Computed values

Compound & Symmetry & Theory & Result \\
\hline
zinc silicate (Zn$_{2}$SiO$_{4}$) & No. 31 & r²SCAN & largest squared coupling factor of the longitudinal thickness mode 5.9 %; piezoelectric charge coefficient d$_{33}$ along the direction of its maximum 7.6 pC/N; maximum longitudinal piezoelectric stress coefficient 0.73 C m⁻²; largest thin-film transverse piezoelectric coefficient e31,f 0.69 C m⁻²; largest g$_{33}$ over all crystal orientations 121.1 mV m/N; (e$_{31}$,f²/ε)_max 8.1 GPa \\
NbCoPb & No. 216 & LDA & average volume per atom 17.5 A^3/atom \\